First-principles data

Ag3In3TeSe5 [Cm]
functional: DFT (r2SCAN)
volume: 23.4 Å³/atom

HfMn [Fd-3m]
functional: PBEsol+DMFT at 600 K with a fixed double counting
magnetic ions' share of the states at the poorer edge of the gap by DMFT, taken as 0 if there is no gap or a wide band sets it: 0.00 %
mean lasting moment of the Mn atoms by DMFT: 1.41 μB